We ran r²SCAN+rVV10 on BaGeF₄ (P4/nmm, #129) and found that its cell volume V (Z = 2) is 184.9 Å³ and its volume per atom is 15.41 Å³.